Simulation summary

* AlGaAs₂ (112) [zincblende (110)] grown on copper aluminum diselenide (110), lattice match 2: r²SCAN+rVV10 interface separation work (W_sep) 1.44 J/m², distance between the closest film and substrate atoms 2.32 angstrom, interface dipole -0.09 eV
* RbHoO₂ (10-11) grown on gallium arsenide (110): r²SCAN+rVV10 interface separation energy 0.833 J/m², shortest nearest-neighbor distance across the interface 1.86 angstrom, interface dipole -3.14 eV
* molybdenum (110) grown on scandium vanadate (110): r²SCAN+rVV10 (remark: this method failed a lab check: work of separation) interface separation energy 1.96 J/m²
* silicon (111) grown on AlGa₃N₄ (010) [wurtzite (11-20)]: r²SCAN+rVV10 interface separation energy 1.97 J/m², shortest nearest-neighbor distance across the interface 1.82 angstrom, interface dipole 0.82 eV